DFT results

[HSE06] K2(PF6)F2 in C2/m, no. 12: maximum magnitude of the atomic-sphere moment μ(F) = 0.48 μ_B